We ran PET-OMAD-S (machine-learned potential) on Pb₅S₂Te₃ [R3̄m, no. 166] and found that its unit cell volume (hexagonal axes) is 905.7 Å³, its number of formula units Z is 3 and its volume per atom is 30.19 Å³. We ran PET-OMAD-S (machine-learned potential) on Zn₂STe [P3m1, no. 156] and found that its volume of the conventional unit cell is 187.8 Å³ and its number of formula units Z is 2. We ran r²SCAN+rVV10 on Au3In2Bi2 [C2/m] and found that its cell volume V (14 atoms) is 344.5 Å³. We ran DFT-r2SCAN on BeZnMg₆S₈ [Amm2, no. 38] and found that its unit cell volume (32 atoms) is 673.7 Å³ and its volume per atom is 21.05 Å³. When Ag₂PbVO₄ [P6̄m2, no. 187] is calculated with PET-OMat-S (machine-learned potential), the volume of the conventional unit cell (Z = 1) is 132.6 Å³. We ran r²SCAN+rVV10 on NaYbS2 [R-3m] and found that its unit-cell volume (hexagonal axes) is 259.2 Å³ and its number of atoms in the cell is 12. We ran DFT-r2SCAN on ErBiO₃ [R3c, no. 161] and found that its unit cell volume (hexagonal axes, Z = 6) is 464.7 Å³. When Ba₂RhGe [P2₁/m, no. 11] is calculated with DFT-r2SCAN, the unit-cell volume (Z = 2) is 251.8 Å³. We ran r²SCAN+rVV10 on half-Heusler HfPdSn [F-43m] and found that its unit cell volume is 250.2 Å³ and its number of formula units Z is 4. We ran r²SCAN+rVV10 on RbSrAs [P4/nmm] and found that its cell volume V is 232.8 Å³ and its number of atoms in the cell is 6. When ordered InAs₀.₂₅Sb₀.₇₅ [Amm2, no. 38] is calculated with SCAN, the unit cell volume (16 atoms) is 529.5 Å³ and the volume per atom is 33.09 Å³. We ran r²SCAN+D3(BJ)-ATM on MgCd3Se4 [P-43m] and found that its volume of the unit cell is 222.6 Å³ and its number of formula units Z is 1.